DFT results

We ran r²SCAN on orthorhombic Sc6Ni5Sn (Cmmm) and found that its position of the reflectivity dip is 690 nm and its reflectance R(λ_dip) is 34 %. We ran r²SCAN on monoclinic SrPt2Al3 (C2/m) and found that its position of the reflectivity dip is 400 nm and its reflectance R(λ_dip) is 33 %.